Simulation summary

| Compound | Space group | Theory | Result |
|---|---|---|---|
| La3Si2 | P4/mbm | r2SCAN | unit cell volume (10 atoms) 282.8 Å³ |
| Ba2CuMgMn2F14 | P-1 | r2SCAN+U | unit cell volume (40 atoms) 527.6 Å³ |